1. C$_2$N$_2$O$_6$Se$_2$ (space group C2/c, monoclinic): r²SCAN+D3(BJ) unit-cell volume (Z = 4) 664.6 Å³
2. CoAg (space group Amm2, orthorhombic): EAM (force field) unit cell volume (4 atoms) 57.12 Å³
3. LiLuPdSi (space group F-43m): SevenNet-0 (machine-learned potential) cell volume (16 atoms) 257.8 Å³
4. FeCo (space group R$\bar{3}$m, rhombohedral): PBEsol cell volume V (hexagonal axes, Z = 3) 64.07 Å³
5. PbBi$_6$O$_{12}$ (space group R$\bar{3}$, rhombohedral): r2SCAN unit cell volume (hexagonal axes) 881.2 Å³, number of atoms in the cell 57
6. YGe3 (space group Cmcm): HSE06 unit cell volume 328.6 Å³, number of formula units Z 4
7. C2H6Mg (space group P21/c): HSE06+D3 volume of the conventional unit cell (36 atoms) 298.1 Å³, volume per atom 8.281 Å³
8. CaPt$_2$ZnSi (space group P4/nmm, tetragonal): PET-OMat-S (machine-learned potential) cell volume V 182.8 Å³, number of formula units Z 2
9. Cs$_5$Ni$_2$Cl$_9$ (space group C2/m, monoclinic): r²SCAN+U conventional cell volume (Z = 2) 1058 Å³
10. Mn2NiP (space group P4/nmm): r²SCAN+rVV10 volume of the unit cell 91.84 Å³, number of formula units Z 2
11. KTlCu$_2$Br$_2$Cl$_2$ (space group C2, monoclinic): HSE06 volume of the conventional unit cell 505.4 Å³, number of formula units Z 2
12. CuPtF$_6$ (space group R$\bar{3}$, rhombohedral): r²SCAN+rVV10 unit cell volume (hexagonal axes, Z = 3) 281.1 Å³, volume per atom 11.71 Å³
13. Sn4Ge3Si3 (space group R3m): HSE06 conventional cell volume (hexagonal axes) 797.7 Å³, number of formula units Z 3, volume per atom 26.59 Å³
14. InAlP$_2$ (space group Pna2$_1$, orthorhombic): HSEsol volume of the conventional unit cell (16 atoms) 359.2 Å³
15. Au$_2$HgGeTe$_4$ (space group I$\bar{4}$2m, tetragonal): HISS conventional cell volume (Z = 2) 496.4 Å³, volume per atom 31.02 Å³
16. Tl (space group P6$_3$/mmc, hexagonal): r2SCAN conventional cell volume (2 atoms) 59.91 Å³
17. CuGa$_2$VN$_4$ (space group Pc, monoclinic): r2SCAN volume of the unit cell (Z = 10) 891.2 Å³
18. wurtz-stannite Ag$_2$CdGeS$_4$: r2SCAN unit cell volume 367.6 Å³, number of formula units Z 2, volume per atom 22.98 Å³
19. In$_3$GaTe$_2$SeS (space group Cm, monoclinic): HSE06+D3(BJ) cell volume V 472.9 Å³, number of formula units Z 2
20. LaIr3In4 (space group P4/mmm): r2SCAN volume of the conventional unit cell (8 atoms) 175.3 Å³
21. CsMgScS$_3$ (space group Cmcm, orthorhombic): r²SCAN+rVV10 volume of the conventional unit cell 618.7 Å³, number of formula units Z 4, volume per atom 25.78 Å³
22. Si$_2$OS$_3$ (space group R$\bar{3}$, rhombohedral): r²SCAN+rVV10 cell volume (hexagonal axes) 751.7 Å³, number of atoms in the cell 36
23. InS (space group R$\bar{3}$m, rhombohedral): optB88-vdW volume of the unit cell (hexagonal axes, Z = 6) 325.5 Å³
24. Ca3SnPb2Se6 (space group C2/m): r2SCAN volume of the unit cell 662.1 Å³, number of formula units Z 2